First-principles data

| compound | space group | case | functional | frequency at which the normalised accumulated lattice thermal conductivity for 100 nm crystallites reaches 50% [cm⁻¹] | frequency at which the normalised accumulated lattice thermal conductivity for 100 nm crystallites reaches 90% [cm⁻¹] |
|---|---|---|---|---|---|
| Mn₂(HPO₃)F₂ | Pnma, #62 | 300 K | r2SCAN+U | 63 | 193 |
| Rb₂USi₄O₁₂ | P1̄, #2 | 300 K | r²SCAN | 164 | 620 |
| ZnSnAsP | Cc | at 600 K | r²SCAN | 56 | 116 |
| LiEuP₄O₁₂ | C2/c, #15 | 300 K | r²SCAN | 59 | 330 |
| AgInGeSe4 | I-4 | at 300 K | r2SCAN+rVV10 | 28 | 65 |
| BaGaSb | P3m1 | at 300 K | r2SCAN+rVV10 | 59 | 92 |
| Ba₂Ni(BO₃)₂ | C2/m, #12 | 600 K | r2SCAN+U | 69 | 261 |
| Na2PtSe2 | Cmc21 | at 300 K | r²SCAN | 51 | 111 |
| α-Mg₄B₂S₆O₂₅ | - | 600 K | r²SCAN | 62 | 263 |
| SbO(PO₄) | C2/c, #15 | 600 K | r²SCAN | 91 | 341 |
| Ca₄TaN₄ | P1̄, #2 | 600 K | r²SCAN | 67 | 204 |
| tetragonal YOCl | - | 300 K | r²SCAN | 115 | 440 |
| MnAlSi | I4mm, #107 | 600 K | r²SCAN | 216 | 353 |
| skutterudite CoAs₃ | - | 600 K | r²SCAN | 83 | 205 |
| Ru₂TiGe | Fm3̄m, #225 | 600 K | r²SCAN | 147 | 226 |
| ordered CaZr₀.₅Ti₀.₅GeO₅ | P1̄, #2 | 600 K | r²SCAN | 101 | 539 |
| LaTaO4 | C2/c | at 600 K | r²SCAN | 83 | 442 |
| K₂Ti(IO₃)₆ | R3̄, #148 | 300 K | r²SCAN | 44 | 264 |
| HoScS₃ | Pnma, #62 | 300 K | r²SCAN | 61 | 259 |
| K₃VS₄ | Pnma, #62 | 300 K | r2SCAN+rVV10 | 42 | 118 |
| Y₂Ni₂O₇ | Fd3̄m, #227 | 300 K | r2SCAN+U | 106 | 332 |
| MgAlON | Pca2₁, #29 | 300 K | r²SCAN | 210 | 393 |
| Sr2Sn3O8 | P63mc | at 300 K | r²SCAN | 60 | 208 |
| langasite Ba₃Fe₃NbSi₂O₁₄ | - | 300 K | r2SCAN+U | 52 | 240 |